Simulation summary

Li₂₄PtNb₇O₃₂ (R3m) was studied in hybrid DFT (HSE06), where its computed E_gap equals 1.3 eV.